DFT results

* SrMgGe in Pnma, No. 62: DFT-r2SCAN ⟨ε_∞⟩ 16.10
* CuGa2AsTe2 in I-4m2, No. 119: r2SCAN+rVV10 and r2SCAN ⟨ε_∞⟩ 12.34
* Ba3BN3 in P4/mmm, No. 123: DFT-r2SCAN ⟨ε_∞⟩ 5.66